1. MgZnSe2 (P3m1), Zn on Se's site, site 1a at 0 0 0.62, in the growth that favours it most: r²SCAN+rVV10 with HSE06 band edges (remark: further charges may be stable) charge-state +2 formation energy (E<sub>F</sub> at the VB maximum) -0.21 eV, charge-state +1 formation energy (E<sub>F</sub> at the VB maximum) 1.23 eV, charge-state 0 formation energy (E<sub>F</sub> at the VB maximum) 3.08 eV, charge-state -1 formation energy (E<sub>F</sub> at the VB maximum) 5.47 eV, charge-state -2 formation energy (E<sub>F</sub> at the VB maximum) 8.49 eV
2. AgAsIn<sub>2</sub>S<sub>2</sub> (I-4m2), antisite arsenic on the sulfur sublattice (As<sub>S</sub>), at the allowed chemical potentials that minimize its formation energy: r²SCAN+rVV10 with HSE06 band edges (remark: further charges may be stable) E<sub>form</sub> (E<sub>F</sub> at midgap) 0.62 eV
3. Li<sub>2</sub>SbTl (Fm-3m), 121Sb Mössbauer spectrum: DFT-r2SCAN Sb isomer shift δ (vs. InSb) 0.07 mm/s, eQV_zz(Sb) 0.00 mm/s
4. Al<sub>6</sub>CoNi<sub>5</sub> (Cmmm): DFT-r2SCAN minimum Co–Al interatomic distance 2.47 Å, minimum Ni–Al interatomic distance 2.47 Å
5. Ca<sub>2</sub>GaMg<sub>3</sub> (R-3m): DFT-r2SCAN optical absorption per unit volume of a small spherical particle in water between 400 and 700 nm 29 μm²/μm³, optical absorption per unit volume of a small spherical particle in water between 700 and 1350 nm 3.7 μm²/μm³
6. InN<sub>6</sub>W<sub>2</sub>Y (I-4m2): DFT-r2SCAN mass per unit volume 7.68 g/cm3, decomposition energy ΔE<sub>d</sub> (compound minus competing phases) 120 meV per atom, E<sub>coh</sub> 5.77 eV per atom, density of states at the Fermi energy 0.08 per eV per atom
7. 3R-MoS2 (R3m), -1.5% uniaxial strain along [11-20]: rev-vdW-DF2 min. optical phonon freq. at Γ (imag. as negative) 281.2 1/cm
8. F-43m cadmium telluride (110)/Pa-3 SrN<sub>2</sub>O<sub>6</sub>(110) heterostructure: r²SCAN+rVV10 with HSE06 band edges hole barrier from CdTe into SrN<sub>2</sub>O<sub>6</sub> 3.77 eV, electron barrier from SrN<sub>2</sub>O<sub>6</sub> into CdTe -0.72 eV
9. Pm-3m K3OI(100) on Pnma BaCO3(101): r²SCAN+rVV10 with HSE06 band edges hole barrier from K<sub>3</sub>OI into BaCO<sub>3</sub> 2.32 eV, electron barrier from BaCO<sub>3</sub> into K<sub>3</sub>OI -1.59 eV
10. In<sub>3</sub>Te (P4/mmm): r²SCAN+rVV10 R(450 nm) 69 %, R(550 nm) 69 %, R(633 nm) 72 %, R(650 nm) 72 %
11. As<sub>2</sub>Os<sub>2</sub>SeTe (P2<sub>1</sub>): r²SCAN+rVV10 average volume per atom 18.9 Å³ per atom
12. Ni<sub>3</sub>Pb<sub>2</sub>Si (P6<sub>3</sub>/mmc): DFT-r2SCAN average volume per atom 17.6 Å³ per atom
13. As<sub>2</sub>LaP (Pm): DFT-r2SCAN (remark: without LO-TO splitting) highest optical phonon frequency at Γ 358 1/cm
14. CuGaHf (P6<sub>3</sub>mc): DFT-r2SCAN minimum Cu–Ga interatomic distance 2.46 Å, minimum Hf–Cu interatomic distance 2.70 Å
15. O<sub>4</sub>SnZn<sub>2</sub> (Cmmm), (310) surface plane, a half layer of O termination above Zn, a half layer of O and Sn, from the bulk band edges: DFT-r2SCAN E<sub>vac</sub> − E<sub>CBM</sub> 6.51 eV [experiment: O4SnZn2 (Fd-3m): surface electron affinity = 4.1 eV]
16. TiRh5Zn4 (P4/mmm): DFT-r2SCAN (ρλ)_max (worst transport axis) 16.3 ×10⁻¹⁶ Ω m²